Crystal	Space group	System	Theory	Remark	Result
EuFe₄Cm₃O₁₂	Pm, no. 6	-	HSE06	-	largest absolute local magnetic moment on Cm (within atomic spheres) 6.41 μB; maximum absolute local magnetic moment on Eu (atomic-sphere integration) 5.89 μB; maximum absolute local magnetic moment on Fe (atomic-sphere integration) 3.98 μB
Sr2Ir2Cu	Immm	-	r2SCAN	-	Drude plasma energy ħΩ_p 3.97 eV; rms Fermi velocity ⟨v_F²⟩^(1/2) 7.00 ×10⁵ m/s; ρ0 × λ 22.9 ×10⁻¹⁶ Ω m²; ωp,min 1.76 eV; largest principal plasma frequency 6.32 eV; resistivity scaling figure of merit ρλ for the best axis 9.36 ×10⁻¹⁶ Ω m²
NiCo₃	R3̄m, no. 166	-	r2SCAN	-	unscreened Drude ħω_p 7.22 eV; minimum Drude plasma frequency over polarization directions 6.66 eV; lowest bulk plasmon energy 12.00 eV; −ε1/ε2 at 633 nm 0.56; solar absorptance αs (opaque) 28 %; luminous transmittance of a 10 nm thick film 21 %
AlCrB₂O₆	R3̄, no. 148	temperature: 300, grain: 20, mass of: Al, mass: 52.0	Boltzmann equation in r2SCAN+U, with Al's mass set to 52	without scattering by spins	average lattice thermal conductivity at room temperature (BTE, r2SCAN+U) with the atomic mass of one element changed 34.85 W m⁻¹ K⁻¹; phonon thermal conductivity κph in the best heat-conducting direction at room temperature with the mass of one atomic species altered (Boltzmann transport, r2SCAN with a Hubbard U correction) 36.36 W m⁻¹ K⁻¹; lattice thermal conductivity along the least conductive direction at room temperature (BTE, r2SCAN+U, atomic mass of one element modified) 31.83 W m⁻¹ K⁻¹; lattice thermal conductivity anisotropy ratio κ_max/κ_min at room temperature (BTE, r2SCAN+U, one element's mass changed) 1.14; r2SCAN+U BTE mean phonon thermal conductivity κph at room temperature with no isotope disorder and the mass of one element substituted 35.31 W m⁻¹ K⁻¹; κ_lat(300 K) along the a axis from the BTE with r2SCAN+U force constants and mass substitution on one element 36.36 W m⁻¹ K⁻¹